DFT results

hexagonal La3CuSnS7 (P63) was studied in r2SCAN, where its unit-cell volume equals 567.8 Å³ and its number of atoms in the cell equals 24. Within r2SCAN, AuInSb2 (P4/mmm) is found to have a cell volume (Z = 1) of 103.8 Å³ and a volume per atom of 25.95 Å³. monoclinic AuGeAs2 (C2/m) was studied in AM05, where its cell volume V (8 atoms) equals 156.3 Å³ and its volume per atom equals 19.54 Å³. Within MACE-MPA-0 (machine-learned potential), Ti4SnSiC2 (P-6m2) is found to have a cell volume (8 atoms) of 111.4 Å³. Within SCAN+rVV10, SnB2O3Br2 (P31m) is found to have a unit cell volume (Z = 1) of 130.5 Å³. cubic Ba (Im-3m) was studied in PBEsol, where its cell volume equals 115.9 Å³ and its number of atoms in the cell equals 2. Na3Y3Se5S (Cm) was studied in CHGNet 0.3.0 (machine-learned potential), where its conventional cell volume (Z = 2) equals 615.3 Å³ and its volume per atom equals 25.64 Å³. monoclinic NbMo3SSe7 (Pm) was studied in r2SCAN+D3(BJ), where its unit cell volume (Z = 1) equals 245.3 Å³ and its volume per atom equals 20.44 Å³. tetragonal Ta2OsIr2NiZn2 (P-4m2) was studied in PBEsol, where its unit-cell volume equals 114.5 Å³ and its number of formula units Z equals 1. Within MACE-MPA-0 (machine-learned potential), tetragonal HfAu5Zn4 (P4/mmm) is found to have a cell volume of 168.5 Å³ and a number of atoms in the cell of 10. Within r2SCAN+rVV10, Pd(NH3)4Cl2·4NH3 (P21/c) is found to have a volume of the unit cell (Z = 2) of 642.6 Å³. Within PET-OMat-S (machine-learned potential), rhombohedral LiScS2 (R3m) is found to have a unit-cell volume (hexagonal axes) of 280.6 Å³ and a number of atoms in the cell of 12. tetragonal K3Ta(O2)4 (I-42m) was studied in PBEsol, where its unit-cell volume (24 atoms) equals 359.0 Å³ and its volume per atom equals 14.96 Å³. MnVC2 (P-6m2) was studied in PBEsol, where its volume of the unit cell equals 32.98 Å³ and its number of formula units Z equals 1. orthorhombic TaTiN2 (Cmc21) was studied in HSEsol, where its unit cell volume equals 159.1 Å³ and its number of atoms in the cell equals 16. tetragonal Au2HgGeTe4 (I-42m) was studied in PBEsol, where its unit cell volume (16 atoms) equals 495.7 Å³. Within r2SCAN+rVV10, tetragonal ZnAlSiN3 (I-42d) is found to have a unit cell volume of 490.6 Å³ and a number of atoms in the cell of 48. Within r2SCAN, tetragonal Ta4AuGa (I422) is found to have a conventional cell volume (12 atoms) of 210.6 Å³ and a volume per atom of 17.55 Å³. Within r2SCAN+rVV10, hexagonal NaNbTe2 (P63/mmc) is found to have a unit cell volume of 200.5 Å³ and a number of formula units Z of 2. Within r2SCAN, tetragonal MoCuAl4 (P4/mmm) is found to have a volume of the unit cell (6 atoms) of 102.1 Å³. YZr2Ga (Cmcm) was studied in r2SCAN+rVV10, where its unit cell volume (16 atoms) equals 374.6 Å³ and its volume per atom equals 23.41 Å³. Within SevenNet-0 (machine-learned potential), rhombohedral Cd2Mg2ZnTe5 (R3m) is found to have a unit cell volume (hexagonal axes) of 1026 Å³ and a number of formula units Z of 3. Within MACE-MPA-0 (machine-learned potential), Al4Si (I4/m) is found to have a unit cell volume (10 atoms) of 157.7 Å³. hexagonal TiBeSi (P-6m2) was studied in r2SCAN, where its unit cell volume equals 37.83 Å³ and its number of formula units Z equals 1. Within PBEsol, tetragonal Sn3GeTe4 (P4/mmm) is found to have a volume of the unit cell of 236.8 Å³, a number of atoms in the cell of 8 and a volume per atom of 29.60 Å³. Within LDA, rhombohedral AlF3 is found to have a unit cell volume (hexagonal axes) of 240.5 Å³, a number of atoms in the cell of 24 and a volume per atom of 10.02 Å³. Within r2SCAN, LiLa2O2 (I4/mmm) is found to have a unit cell volume of 238.6 Å³, a number of atoms in the cell of 10 and a volume per atom of 23.86 Å³. Within r2SCAN, orthorhombic KCuThTe3 (Cmcm) is found to have a unit cell volume of 809.5 Å³, a number of atoms in the cell of 24 and a volume per atom of 33.73 Å³. U4CoPt3Sn2 (Amm2) was studied in rVV10 (remark: doubtful), where its volume of the conventional unit cell equals 440.8 Å³ and its number of formula units Z equals 2. Within MS-PBEl, trigonal CsKAg2Te2 (P-3m1) is found to have a unit cell volume of 216.8 Å³ and a number of formula units Z of 1. tetragonal SnGe2SiSe8 (P-4) was studied in MACE-MPA-0 (machine-learned potential), where its conventional cell volume equals 356.2 Å³ and its number of formula units Z equals 1. Within SevenNet-0 (machine-learned potential), tetragonal HfZrCN (P4/mmm) is found to have a unit cell volume (Z = 1) of 49.79 Å³.